DFT results

tetragonal Hf$_4$Mn intermetallic (#87), neutral antisite Hf on the Mn sublattice, periodic cell with 25 atoms
functional: DFT-PBEsol
density of states within about 0.4 eV of the Fermi energy: 1.067 states/eV per atom

Pnma Co2Si(001) on Pnma LaYO3(001)
functional: r²SCAN+rVV10 with HSE06 band edges
remark: this method failed a lab check: a barrier's change between two metals on one substrate
Schottky barrier Φ$_n$: 2.74 eV
Schottky barrier Φ$_p$: 3.61 eV

monoclinic BaTcO$_4$I (#12)
functional: r²SCAN+rVV10 shifted to the HSE06 gap
589 nm refractive index for polarization 18° off the c-axis: 2.09
RI at 589 nm (vibration direction 28° from a): 2.42
refractive index for 589 nm light polarised parallel to the b-axis: 2.73

Cd3MgS2Se2 (Cmmm), +1% uniaxial strain along [010]
functional: DFT-r2SCAN
cell parameter a: 7.825 Å
lattice parameter b: 11.14 Å
c-axis lattice parameter: 3.902 Å
mass per unit volume: 5.701 g/cm3
mean nearest-neighbor separation: 2.740 Å
minimum first-shell distance around Mg: 2.695 Å